With r2SCAN shifted to the HSE06 gap, we obtain for Ga3AlN4 (Cm) a refractive index n (λ → ∞) of 2.16, a high-frequency dielectric constant ε_∞ of 4.67, a n at 589 nm of 2.22, a long-wavelength refractive-index anisotropy of 0.029, a double refraction for 589 nm light of 0.033 and an Abbe number (ν_d) of 29.
With r2SCAN+rVV10 shifted to the HSE06 gap, we obtain for monoclinic C6H7N3O2 (P21/c, #14) a refractive index n (λ → ∞) of 2.00, a high-frequency dielectric constant ε_∞ of 4.00, a n at 589 nm of 2.22, a long-wavelength refractive-index anisotropy of 0.488, a double refraction for 589 nm light of 0.775 and an Abbe number (ν_d) of 4.0.
With r2SCAN+U shifted to the HSE06 gap, we obtain for triclinic Ni3(AsO4)2 (P-1, #2) a refractive index n (λ → ∞) of 1.94, a high-frequency dielectric constant ε_∞ of 3.75, a n at 589 nm of 1.97, a long-wavelength refractive-index anisotropy of 0.091, a double refraction for 589 nm light of 0.092 and an Abbe number (ν_d) of 34.
With r2SCAN+rVV10 shifted to the HSE06 gap, we obtain for C20H20N2O8 (P-1) a refractive index n (λ → ∞) of 1.71, a high-frequency dielectric constant ε_∞ of 2.92, a n at 589 nm of 1.74, a long-wavelength refractive-index anisotropy of 0.427, a double refraction for 589 nm light of 0.470 and an Abbe number (ν_d) of 28.